Calculated properties

[r2SCAN] MnAu2 (I4/mmm): energy above hull = 0.0 meV/atom, cohesive energy = 3.66 eV/atom, states at Fermi level = 0.32 per eV per atom, unenhanced Sommerfeld coefficient = 2.25 mJ/(mol K²), density = 14.84 g/cm³, formation energy with spin-orbit coupling = -0.313 eV/atom; vs measured: density = 15.33 g/cm³ (body-centred tetragonal, powder, Debye-Scherrer X-ray diffraction)
[r2SCAN] NiLaPO (P4/nmm): energy above hull = 0.0 meV/atom, cohesive energy = 5.83 eV/atom, states at Fermi level = 0.33 per eV per atom, unenhanced Sommerfeld coefficient = 3.12 mJ/(mol K²), density = 6.13 g/cm³
[r2SCAN] Ga2ZnZr2 (Fdd2): energy above hull = 33 meV/atom, cohesive energy = 4.30 eV/atom, states at Fermi level = 0.61 per eV per atom, unenhanced Sommerfeld coefficient = 7.25 mJ/(mol K²), density = 7.20 g/cm³
[r2SCAN] IrHoSi (Pnma) (remark: 4f levels left out): energy above hull = 0.0 meV/atom, states at Fermi level = 0.33 per eV per atom, unenhanced Sommerfeld coefficient = 2.31 mJ/(mol K²), density = 12.11 g/cm³, formation energy with spin-orbit coupling = -1.177 eV/atom
[r2SCAN] Heusler TiMnCo2 (Fm-3m): energy above hull = 0.0 meV/atom, cohesive energy = 4.72 eV/atom, states at Fermi level = 0.36 per eV per atom, unenhanced Sommerfeld coefficient = 3.40 mJ/(mol K²), density = 7.33 g/cm³
[r2SCAN] Fe3Rh2Ir4 (C2/m): energy above hull = 70 meV/atom, cohesive energy = 6.02 eV/atom, states at Fermi level = 0.69 per eV per atom, unenhanced Sommerfeld coefficient = 14.76 mJ/(mol K²), density = 15.61 g/cm³, formation energy with spin-orbit coupling = -0.093 eV/atom
[r2SCAN] Pt2FeZr5 (Pbam): energy above hull = 80 meV/atom, cohesive energy = 6.14 eV/atom, states at Fermi level = 0.96 per eV per atom, unenhanced Sommerfeld coefficient = 18.08 mJ/(mol K²), density = 9.47 g/cm³, formation energy with spin-orbit coupling = -0.585 eV/atom
[r2SCAN] Co3LaSiB (P6/mmm): energy above hull = 55 meV/atom, cohesive energy = 5.23 eV/atom, states at Fermi level = 0.33 per eV per atom, unenhanced Sommerfeld coefficient = 4.62 mJ/(mol K²), density = 7.74 g/cm³
[r2SCAN] In3Pd3Sr (P6_3/m): energy above hull = 115 meV/atom, cohesive energy = 3.60 eV/atom, states at Fermi level = 0.26 per eV per atom, unenhanced Sommerfeld coefficient = 4.34 mJ/(mol K²), density = 7.74 g/cm³
[r2SCAN] NiLaSiH (P4/nmm): energy above hull = 0.0 meV/atom, cohesive energy = 4.67 eV/atom, states at Fermi level = 0.55 per eV per atom, unenhanced Sommerfeld coefficient = 5.20 mJ/(mol K²), density = 5.84 g/cm³
[r2SCAN] SnRh8 (I4/mmm): energy above hull = 56 meV/atom, cohesive energy = 5.27 eV/atom, states at Fermi level = 1.29 per eV per atom, unenhanced Sommerfeld coefficient = 27.36 mJ/(mol K²), density = 12.09 g/cm³, formation energy with spin-orbit coupling = -0.072 eV/atom
[r2SCAN] PdRuSrAs2 (I-4m2): energy above hull = 99 meV/atom, cohesive energy = 4.30 eV/atom, states at Fermi level = 0.69 per eV per atom, unenhanced Sommerfeld coefficient = 8.15 mJ/(mol K²), density = 7.27 g/cm³